Calculated properties

formula	symmetry	method	remark	result
Y5PdIn4	P4/mmm	r2SCAN meta-GGA	-	net magnetic moment 0.00 μB per formula unit
Pr4Sc5Rh7O24	P1	r2SCAN meta-GGA	4f moments left out	net magnetic moment 0.00 μB/formula unit
ScVZn2	P4/mmm	DFT (PBE)	another spin order may be lower	total spin moment 1.57 μB per formula unit
Ba2Ca6Ir	Fm-3m	r2SCAN meta-GGA	-	total spin moment 1.19 μB/formula unit
SrCuNpO5	P-1	r2SCAN meta-GGA	-	magnetic moment per formula unit 0.00 μB
MnPdP2O7	C2/c	r2SCAN meta-GGA	another spin order may be lower	total spin moment 4.99 μB/formula unit
FeNiB	Ima2	r2SCAN meta-GGA	-	magnetic moment 2.77 μB/formula unit
Ir3Zn	P63/mmc	r2SCAN meta-GGA	-	net magnetic moment 0.00 μB/formula unit
Zn2SnSiN4	Pc	r2SCAN+rVV10	-	total magnetic moment 0.00 μB per formula unit
LuAgGe	P-62m	r2SCAN meta-GGA	-	magnetic moment 0.00 μB per formula unit
BaLaFeBiO6	Cm	PBEsol+SOC	-	net magnetic moment 4.01 μB per formula unit
Mn2NiCuSb2	R3m	DFT (PBEsol)	-	total spin moment 8.54 μB per formula unit